DFT results

Q: What does r2SCAN give for CaMg2Zn2Sn2 (R-3m)?
A: The conventional cell volume (hexagonal axes) is 472.1 Å³ and the number of atoms in the cell is 21.

Q: What does PBE give for W2CuNa2O8 (P-1)?
A: The cell volume (Z = 1) is 166.2 Å³.